Calculated properties

- SiS2 (P21/c): r2SCAN+SOC hole-band spin splitting 0.00 meV, spin-splitting parameter α of the valence band 0.00 eV Å, magnitude of the conduction-band spin splitting 0.00 meV, k-linear conduction-band spin-splitting coefficient 0.00 eV Å
- InCuSb₂S₅ (Cmc2₁): r2SCAN+SOC hole-band spin splitting 0.00 meV, spin-splitting parameter α of the valence band 0.11 eV Å, magnitude of the conduction-band spin splitting 0.00 meV, k-linear conduction-band spin-splitting coefficient 0.14 eV Å
- BaAsH (P2₁/m): r2SCAN+SOC hole-band spin splitting 0.00 meV, spin-splitting parameter α of the valence band 0.00 eV Å, magnitude of the conduction-band spin splitting 0.00 meV, k-linear conduction-band spin-splitting coefficient 0.00 eV Å
- C₂H₆Cd₃I₆N₂O₂ (Pnnm): r2SCAN+SOC hole-band spin splitting 0.00 meV, spin-splitting parameter α of the valence band 0.00 eV Å, magnitude of the conduction-band spin splitting 0.00 meV, k-linear conduction-band spin-splitting coefficient 0.00 eV Å
- Au3InTiTe4 (P-43m): r2SCAN+SOC hole-band spin splitting 3 meV, magnitude of the conduction-band spin splitting 69 meV, k-linear conduction-band spin-splitting coefficient 0.31 eV Å
- BaTlSCl (R3m): r2SCAN+SOC hole-band spin splitting 0.00 meV, spin-splitting parameter α of the valence band 0.08 eV Å, magnitude of the conduction-band spin splitting 0.00 meV, k-linear conduction-band spin-splitting coefficient 0.09 eV Å
- RbH₃S₂ (P1̄): r2SCAN+SOC hole-band spin splitting 0.00 meV, spin-splitting parameter α of the valence band 0.00 eV Å, magnitude of the conduction-band spin splitting 0.00 meV, k-linear conduction-band spin-splitting coefficient 0.00 eV Å
- C22H16N2 (P-1): r2SCAN+SOC hole-band spin splitting 0.00 meV, spin-splitting parameter α of the valence band 0.00 eV Å, magnitude of the conduction-band spin splitting 0.00 meV, k-linear conduction-band spin-splitting coefficient 0.00 eV Å